Simulation summary

DFT (r2SCAN) gives Ge2 Os2 Y1 (space group I4/mmm, #139) a volume of the unit cell (10 atoms) of 177.5 Å³. PBE+U predicts that Cr1 Ge2 Li1 O6 (space group C2/c, #15) has a cell volume V of 465.6 Å³ and a number of atoms in the cell of 40. vdW-DF3-opt2 gives body-centered cubic V a unit-cell volume (2 atoms) of 26.22 Å³ and a volume per atom of 13.11 Å³. r2SCAN+rVV10 predicts that Ca3 Ne1 O4 Tl2 (space group P-3m1, #164) has a cell volume (Z = 2) of 345.2 Å³. MACE-MPA-0 (machine-learned potential) predicts that Ta1 W2 (space group Fmmm, #69) has a volume of the unit cell (12 atoms) of 201.2 Å³. DFT (r2SCAN) gives Al2 C1 N1 O1 Sc1 (space group R-3m, #166) a unit cell volume (hexagonal axes) of 400.3 Å³ and a number of atoms in the cell of 36. DFT (r2SCAN) predicts that Hg3 Mg1 Te4 (space group P-4m2, #115) has a volume of the conventional unit cell of 280.7 Å³ and a number of formula units Z of 1. DFT (r2SCAN) gives Hf1 Rh2 Si1 (space group Cmcm, #63) a unit cell volume of 241.4 Å³ and a number of formula units Z of 4. MACE-MPA-0 (machine-learned potential) gives La1 Si1 Ti1 (space group I41md, #109) a conventional cell volume (12 atoms) of 287.4 Å³. DFT (LDA) gives In2SiS (space group P-4m2) a conventional cell volume (4 atoms) of 105.7 Å³ and a volume per atom of 26.42 Å³. DFT (LDA) predicts that Al2 Mg1 Pt2 Y1 (space group P-3m1, #164) has a unit-cell volume of 104.6 Å³ and a number of formula units Z of 1. DFT (r2SCAN) predicts that Bi1 Ca1 Cu1 (space group P63/mmc, #194) has a conventional cell volume (6 atoms) of 149.0 Å³.